{"compound": "Pd8AuAl2", "space_group": "C2/m, no. 12", "method": "r²SCAN", "bulk modulus [GPa]": 171}
{"compound": "NbVIr2Ge2", "space_group": "Pm, no. 6", "method": "r²SCAN", "bulk modulus [GPa]": 204}